| crystal | space group | method | result |
|---|---|---|---|
| Tb<sub>4</sub>Ir<sub>7</sub>Ge<sub>6</sub> | Im-3m | r2SCAN | number of 4p electrons per germanium atom in filled states 2.9; normalized first moment of the occupied Ge 4p projected density of states about E<sub>F</sub> -3.72 eV |
| CsVSeS<sub>2</sub> | P-1 | r2SCAN+rVV10 | number of 3p electrons per sulfur atom in filled states 4.6; occupied S 3p band center relative to the valence band maximum -3.16 eV |
| silver arsenide | Pm-3m | r2SCAN | number of 4d electrons per silver atom in filled states 9.8; normalized first moment of the occupied Ag 4d projected density of states about E<sub>F</sub> -4.70 eV; number of 4s electrons per arsenic atom in filled states 1.9; normalized first moment of the occupied As 4s projected density of states about E<sub>F</sub> -10.83 eV; number of 4p electrons per arsenic atom in filled states 3.9; normalized first moment of the occupied As 4p projected density of states about E<sub>F</sub> -3.34 eV |
| AuSbO<sub>3</sub> | C2/m | r2SCAN | number of 5d electrons per gold atom in filled states 9.5; normalized first moment of the occupied Au 5d projected density of states about E<sub>F</sub> -2.90 eV; number of 5s electrons per antimony atom in filled states 0.7; normalized first moment of the occupied Sb 5s projected density of states about E<sub>F</sub> -10.45 eV; number of 5p electrons per antimony atom in filled states 1.1; normalized first moment of the occupied Sb 5p projected density of states about E<sub>F</sub> -6.96 eV |
| Y2Pt4ZnGe3 | P-4m2 | r2SCAN | number of 4d electrons per yttrium atom in filled states 2.0; normalized first moment of the occupied Y 4d projected density of states about E<sub>F</sub> -2.77 eV; number of 5d electrons per platinum atom in filled states 9.0; normalized first moment of the occupied Pt 5d projected density of states about E<sub>F</sub> -3.99 eV; number of 3d electrons per zinc atom in filled states 10; normalized first moment of the occupied Zn 3d projected density of states about E<sub>F</sub> -7.48 eV |
| KTlSO<sub>4</sub> | P2<sub>1</sub>/m | r2SCAN | number of 3p electrons per sulfur atom in filled states 1.2; occupied S 3p band center relative to the valence band maximum -5.64 eV; number of 2p electrons per oxygen atom in filled states 4.9; occupied O 2p band center relative to the valence band maximum -2.40 eV |
| K<sub>4</sub>LaY<sub>3</sub>Te<sub>8</sub> | R-3m | r2SCAN+rVV10 | number of 3p electrons per potassium atom in filled states 6.0; occupied K 3p band center relative to the valence band maximum -13.69 eV; number of 5d electrons per lanthanum atom in filled states 1.8; number of 4f electrons per lanthanum atom in filled states 0.2; occupied La 4f band center relative to the valence band maximum -0.92 eV; number of 4d electrons per yttrium atom in filled states 1.8 |
| Na3USe4 | Cmmm | r2SCAN+rVV10 | number of 6d electrons per uranium atom in filled states 2.6; number of 5f electrons per uranium atom in filled states 2.8; occupied U 5f band center relative to the valence band maximum -0.64 eV; number of 4p electrons per selenium atom in filled states 4.7; occupied Se 4p band center relative to the valence band maximum -1.49 eV |
| double perovskite Ba<sub>2</sub>CaMoO<sub>6</sub> | - | r2SCAN | number of 5p electrons per barium atom in filled states 5.9; occupied Ba 5p band center relative to the valence band maximum -10.82 eV; number of 4d electrons per molybdenum atom in filled states 3.3; occupied Mo 4d band center relative to the valence band maximum -3.90 eV; number of 2p electrons per oxygen atom in filled states 5.1; occupied O 2p band center relative to the valence band maximum -1.76 eV |
| Cu4CdZnSn2S8 | P-42m | r2SCAN | number of 5s electrons per tin atom in filled states 1.2; occupied Sn 5s band center relative to the valence band maximum -9.18 eV; number of 5p electrons per tin atom in filled states 2.0; number of 3p electrons per sulfur atom in filled states 4.9; occupied S 3p band center relative to the valence band maximum -4.09 eV |
| ZrNbGe | P4/nmm | r2SCAN | number of 4d electrons per zirconium atom in filled states 3.1; normalized first moment of the occupied Zr 4d projected density of states about E<sub>F</sub> -1.85 eV; number of 4d electrons per niobium atom in filled states 4.3; normalized first moment of the occupied Nb 4d projected density of states about E<sub>F</sub> -2.14 eV; number of 4s electrons per germanium atom in filled states 1.3; normalized first moment of the occupied Ge 4s projected density of states about E<sub>F</sub> -9.11 eV |
| PbHgMnCl<sub>6</sub> | P-31c | r2SCAN+U+rVV10 | number of 6s electrons per lead atom in filled states 2.0; occupied Pb 6s band center relative to the valence band maximum -6.26 eV; number of 6p electrons per lead atom in filled states 1.2; number of 5d electrons per mercury atom in filled states 10; occupied Hg 5d band center relative to the valence band maximum -5.63 eV; number of 3d electrons per manganese atom in filled states 5.2 |
| TiTaTe<sub>4</sub> | C2/m | r2SCAN+rVV10 | number of 5p electrons per tellurium atom in filled states 4.3; normalized first moment of the occupied Te 5p projected density of states about E<sub>F</sub> -3.18 eV |
| La5Ru2Au | I4/mcm | r2SCAN | number of 5d electrons per lanthanum atom in filled states 2.2; normalized first moment of the occupied La 5d projected density of states about E<sub>F</sub> -1.85 eV; number of 4f electrons per lanthanum atom in filled states 0.2; normalized first moment of the occupied La 4f projected density of states about E<sub>F</sub> -1.60 eV; number of 4d electrons per ruthenium atom in filled states 7.4; normalized first moment of the occupied Ru 4d projected density of states about E<sub>F</sub> -2.05 eV |
| C<sub>12</sub>H<sub>22</sub>Co<sub>5</sub>O<sub>14</sub> | P-1 | r2SCAN+rVV10 | number of 3d electrons per cobalt atom in filled states 7.2; occupied Co 3d band center relative to the valence band maximum -1.96 eV; number of 1s electrons per hydrogen atom in filled states 0.6; occupied H 1s band center relative to the valence band maximum -6.28 eV; number of 2p electrons per carbon atom in filled states 2.6; occupied C 2p band center relative to the valence band maximum -6.24 eV |
| La2CuMnO6 | C2/m | r2SCAN+U | number of 5d electrons per lanthanum atom in filled states 1.1; occupied La 5d band center relative to the valence band maximum -3.03 eV; number of 4f electrons per lanthanum atom in filled states 0.2; occupied La 4f band center relative to the valence band maximum -2.16 eV; number of 3d electrons per copper atom in filled states 9.1; occupied Cu 3d band center relative to the valence band maximum -3.78 eV |
| Ba2PdAu3In4 | P-4m2 | r2SCAN | number of 5s electrons per indium atom in filled states 1.4; normalized first moment of the occupied In 5s projected density of states about E<sub>F</sub> -5.42 eV; number of 5p electrons per indium atom in filled states 2.3; normalized first moment of the occupied In 5p projected density of states about E<sub>F</sub> -2.62 eV |
| antimony phosphate | P2<sub>1</sub>/m | r2SCAN+rVV10 | number of 5s electrons per antimony atom in filled states 1.7; occupied Sb 5s band center relative to the valence band maximum -5.55 eV; number of 5p electrons per antimony atom in filled states 1.4; occupied Sb 5p band center relative to the valence band maximum -4.38 eV; number of 3p electrons per phosphorus atom in filled states 1.1; occupied P 3p band center relative to the valence band maximum -5.67 eV |
| LaEu<sub>2</sub>PdPt<sub>2</sub>Pb<sub>3</sub> | Amm2 | r2SCAN | number of 4f electrons per europium atom in filled states 6.8; normalized first moment of the occupied Eu 4f projected density of states about E<sub>F</sub> -0.32 eV; number of 4d electrons per palladium atom in filled states 9.3; normalized first moment of the occupied Pd 4d projected density of states about E<sub>F</sub> -3.18 eV; number of 5d electrons per platinum atom in filled states 9.0; normalized first moment of the occupied Pt 5d projected density of states about E<sub>F</sub> -3.06 eV |
| NiPdUO6 | P42nm | r2SCAN+U | number of 3d electrons per nickel atom in filled states 8.1; occupied Ni 3d band center relative to the valence band maximum -2.62 eV; number of 4d electrons per palladium atom in filled states 7.8; occupied Pd 4d band center relative to the valence band maximum -3.68 eV; number of 6d electrons per uranium atom in filled states 1.6; occupied U 6d band center relative to the valence band maximum -3.93 eV |
| Ca2Pt3AuZn4 | P-4m2 | r2SCAN | number of 5d electrons per platinum atom in filled states 9.4; normalized first moment of the occupied Pt 5d projected density of states about E<sub>F</sub> -3.22 eV; number of 5d electrons per gold atom in filled states 9.7; normalized first moment of the occupied Au 5d projected density of states about E<sub>F</sub> -5.10 eV; number of 3d electrons per zinc atom in filled states 10; normalized first moment of the occupied Zn 3d projected density of states about E<sub>F</sub> -7.42 eV |
| BaPtZn2P | I4mm | r2SCAN | number of 3p electrons per phosphorus atom in filled states 4.5; normalized first moment of the occupied P 3p projected density of states about E<sub>F</sub> -3.16 eV |
| C<sub>8</sub>H<sub>5</sub>F<sub>6</sub>NO<sub>4</sub>S<sub>2</sub> | Fdd2 | r2SCAN+rVV10 | number of 2p electrons per nitrogen atom in filled states 3.7; occupied N 2p band center relative to the valence band maximum -5.20 eV; number of 3p electrons per sulfur atom in filled states 1.6; occupied S 3p band center relative to the valence band maximum -7.33 eV; number of 2p electrons per fluorine atom in filled states 5.2; occupied F 2p band center relative to the valence band maximum -6.22 eV |
| Sr2In3Ga | Cm | r2SCAN | number of 5s electrons per indium atom in filled states 1.2; normalized first moment of the occupied In 5s projected density of states about E<sub>F</sub> -6.00 eV; number of 5p electrons per indium atom in filled states 2.5; normalized first moment of the occupied In 5p projected density of states about E<sub>F</sub> -2.62 eV; number of 4s electrons per gallium atom in filled states 1.2; normalized first moment of the occupied Ga 4s projected density of states about E<sub>F</sub> -6.50 eV |